DFT results

Calculations on GaN4Sc3 (R-3m) with PET-MAD-S 1.6 (machine-learned potential) yield a unit cell volume (hexagonal axes, 24 atoms) of 258.7 Å³ and a volume per atom of 10.78 Å³.
With PBE+D3(BJ), we obtain for Re2S3Te (P3m1) a unit cell volume of 111.1 Å³, a number of atoms in the cell of 6 and a volume per atom of 18.51 Å³.
With PBE, we obtain for GeO3Sn2 (P2_1/m) a unit cell volume of 219.0 Å³ and a number of atoms in the cell of 12.
With PBEsol, we obtain for AsBi2PSc4 (P2/m) a cell volume of 178.1 Å³, a number of formula units Z of 1 and a volume per atom of 22.27 Å³.
Calculations on AsFO (P2_1) with LDA yield a volume of the unit cell (Z = 2) of 85.86 Å³ and a volume per atom of 14.31 Å³.
Calculations on C15 CaNi2 (Fd-3m) with r²SCAN yield a conventional cell volume of 361.0 Å³, a number of formula units Z of 8 and a volume per atom of 15.04 Å³.
Calculations on LuRbSe2 (R-3m) with r²SCAN+rVV10 yield a conventional cell volume (hexagonal axes, 12 atoms) of 346.3 Å³.
Calculations on ScSb2S4Br (C2/m) with SevenNet-l3i5 (machine-learned potential) yield a unit cell volume (Z = 2) of 408.4 Å³.
Calculations on Te5Tl2 (Cmc2_1) with r²SCAN+rVV10 yield a conventional cell volume (28 atoms) of 994.3 Å³.
With r²SCAN+D4, we obtain for 1T-CrTe2 (P-3m1) a conventional cell volume of 78.21 Å³ and a number of atoms in the cell of 3.
With PBEsol, we obtain for wurtzite AlSb a cell volume (Z = 2) of 116.6 Å³.
With PBEsol, we obtain for AuSrZn3 (Fmm2) a volume of the unit cell of 402.0 Å³, a number of atoms in the cell of 20 and a volume per atom of 20.10 Å³.
With PBE, we obtain for S3SeSn2 (R-3m) a conventional cell volume (hexagonal axes) of 923.3 Å³ and a number of atoms in the cell of 36.
With LDA, we obtain for rutile HfO2 (P42/mnm) a unit cell volume of 72.34 Å³, a number of formula units Z of 2 and a volume per atom of 12.06 Å³.
With r²SCAN+D4, we obtain for C7H8S2 (P1) a unit cell volume (17 atoms) of 189.9 Å³ and a volume per atom of 11.17 Å³.
Calculations on Ag2HgOSeSiTe2 (Cm) with r²SCAN yield a unit-cell volume of 431.2 Å³ and a number of formula units Z of 2.
Calculations on O6RuSnSr2 (I4/m) with PBEsol yield a unit-cell volume (Z = 2) of 252.4 Å³.
Calculations on GeS (F-43m) with rVV10 yield a cell volume of 228.3 Å³ and a number of atoms in the cell of 8.
Calculations on GaMnO6Sr2 (Fm-3m) with r²SCAN yield a cell volume (40 atoms) of 456.0 Å³.
Calculations on chalcopyrite-type GeP2Zn with PBEsol yield a cell volume V (16 atoms) of 315.3 Å³ and a volume per atom of 19.71 Å³.
Calculations on Bi2Ga3Te6 (P-3m1) with r²SCAN+rVV10 yield a unit cell volume of 721.2 Å³, a number of formula units Z of 2 and a volume per atom of 32.78 Å³.
Calculations on Yb2MoN4 (P21/c) with r²SCAN yield a cell volume V (28 atoms) of 398.4 Å³.
Calculations on Sn3Si4 (R-3m) with r²SCAN yield a cell volume (hexagonal axes, Z = 6) of 1099 Å³.
With r²SCAN, we obtain for Ni3Si (I-4) a unit cell volume (Z = 8) of 347.8 Å³ and a volume per atom of 10.87 Å³.